First-principles data

trigonal CaMg2Sb2 (0001) covered by hexagonal WN (10-12) by r2SCAN+rVV10 with HSE06 band edges (remark: this method failed a lab check: a barrier's change between two metals on one substrate) => n-type Schottky barrier 0.172 eV, p-type Schottky barrier 1.00 eV
TiWMoCr (space group F-43m) by r2SCAN => electron occupation of the 3d subshell per chromium atom 5.1, mean energy of the filled chromium 3d states measured from the Fermi level -1.82 eV
InB4P3As2 (space group R3m), at 6 GPa by PBEsol => lowest Γ-point phonon frequency excluding acoustic modes (imaginary reported as negative) 27.56 cm⁻¹
SnPb2SiO8 (space group P2/m) by MACE-MPA-0 (machine-learned potential) => E_f -1.52 eV atom⁻¹
CaYLiS3 (space group C2/m) by r2SCAN (remark: doubtful) => harmonic average of the effective mass of holes over crystal directions 0.715 m_e
CrTe5 (space group P-1) by r2SCAN+rVV10 => volume 31.0 Å³/atom
Ta3GeB2 (space group P6_3/mmc) by r2SCAN => electron occupation of the 2p subshell per boron atom 2.5, mean energy of the filled boron 2p states measured from the Fermi level -3.36 eV
CrY on amorphous ZrO2 by r2SCAN (remark: a learned potential made the glass; this method failed a lab check: effective work function on HfO₂) => EWF 3.568 eV
Rb2Ba2UO6 (space group C2/m) by r2SCAN => volume 22.3 Å³/atom
ErCr2Si2 (space group I4/mmm) by r2SCAN => elastic modulus c11 158 GPa, elastic modulus c12 82.1 GPa, elastic modulus c13 57.9 GPa, elastic modulus c33 227 GPa, elastic modulus c44 88.7 GPa, elastic modulus c66 74.5 GPa
CsKFe2Br8 (space group P-1) by r2SCAN+U+rVV10 => magnetic moment per atom 0.00 μ_B/atom
MgMn2S4 (space group I4_1/amd) by r2SCAN => conduction-band effective mass 0.61 m_e
KAgC2 (space group P4/mmm) by r2SCAN => lowest Γ-point phonon frequency excluding acoustic modes (imaginary reported as negative) 64.02 cm⁻¹
Sc6SiSe5(010) slab (space group C2/m), 5.7 Å film by r2SCAN => work function Φ 2.97 eV
ZnZrNb2O8 (space group P2), Zr_Zn defect, in the growth that favours it most by r2SCAN with HSE06 band edges (remark: further charges may be stable) => ΔEf(q = +2) with the Fermi energy at the VBM -7.51 eV, ΔEf(q = +1) with the Fermi energy at the VBM -3.49 eV
h-BN, B_N–C_N by PBE0 (remark: B_N–C_N(-3) may not be converged) => trap level Et − Ev (-2/-3) 5.66 eV
Mg2HfPt3 (space group P4/mmm) by r2SCAN => volume 16.6 Å³/atom
Li5Ag2CuMg4Ge4Te16 (space group P1) by HSE06 => calculated band gap 1.56 eV
LaCuZn (space group P-6m2) by r2SCAN => modulus of rigidity 13.2 GPa, tensile modulus 37.0 GPa, Poisson's coefficient ν 0.40, calculated density 6.86 g cm⁻³, B 55.4 GPa, universal anisotropy index A^U 0.38
LaBiCrO6 (space group Cc) by r2SCAN+U => volume 14.0 Å³/atom
CoSnZr (space group I4/mcm), randomly substituted solid solution by r2SCAN => E_f -0.21 eV atom⁻¹
BaCa2Ag2 (space group I4/mmm) by r2SCAN => imaginary dielectric function ε2 (interband only) at 3 eV 2.1, imaginary dielectric function ε2 (interband only) at 5 eV 2.8
In5AlP4Sb2 (space group Cm), +1% uniaxial strain along [010], other dimensions held by r2SCAN => calculated band gap 0.15 eV
Sc11Zn4In9 (space group Cmmm) by r2SCAN => Sc 3d projected DOS at the Fermi level (states/eV per Sc atom) 0.83, Zn 3d projected DOS at the Fermi level (states/eV per Zn atom) 0.015, In 5s projected DOS at the Fermi level (states/eV per In atom) 0.014, In 5p projected DOS at the Fermi level (states/eV per In atom) 0.18